DFT results

SbS [P-3m1, #164] / PET-OMat-S+D3(BJ) (machine-learned potential) / unit-cell volume (Z = 6): 299.5 Å³ / volume per atom: 24.96 Å³